Simulation summary

Au1 Ir1 V6 (Pm-3, #200) by DFT-r2SCAN → slope of ln(magnetic moment) vs. ln(volume) 12.4, bulk modulus B 198 GPa
Ba1 Co1 Sn3 (I4mm, #107) by DFT-r2SCAN → slope of ln(magnetic moment) vs. ln(volume) 12.8, bulk modulus B 55.2 GPa
O6 Sn1 V2 (C2/m, #12) by DFT-r2SCAN → slope of ln(magnetic moment) vs. ln(volume) 0.59, bulk modulus B 180 GPa
Cr1 Mo4 Ta5 (P4/mmm, #123) by DFT-r2SCAN → slope of ln(magnetic moment) vs. ln(volume) 9.60, bulk modulus B 218 GPa
Al4 Co5 Fe1 (P4/mmm, #123) by DFT-r2SCAN → slope of ln(magnetic moment) vs. ln(volume) 1.13, bulk modulus B 190 GPa
Ba2 Fe1 O6 Sb1 (Fm-3m, #225) by r2SCAN+U → slope of ln(magnetic moment) vs. ln(volume) 0.00, bulk modulus B 157 GPa
La1 Mg1 Sc1 Zn1 (P4mm, #99) by DFT-r2SCAN → slope of ln(magnetic moment) vs. ln(volume) 4.33, bulk modulus B 48.0 GPa
Gd1 Ge2 Pt2 (P4/nmm, #129) by DFT-r2SCAN → slope of ln(magnetic moment) vs. ln(volume) 0.02, bulk modulus B 143 GPa
Fe1 Ru3 Sc2 (R-3m, #166) by DFT-r2SCAN → slope of ln(magnetic moment) vs. ln(volume) 1.12, bulk modulus B 177 GPa
Ni4 Pt5 Zn1 (P4/mmm, #123) by DFT-r2SCAN → slope of ln(magnetic moment) vs. ln(volume) 0.98, bulk modulus B 223 GPa
Ca1 O13 P3 Ti3 (P21/m, #11) by r2SCAN+U → slope of ln(magnetic moment) vs. ln(volume) 0.17, bulk modulus B 80.8 GPa
Fe2 Pt8 Ti1 (C2/m, #12) by DFT-r2SCAN → slope of ln(magnetic moment) vs. ln(volume) 0.56, bulk modulus B 235 GPa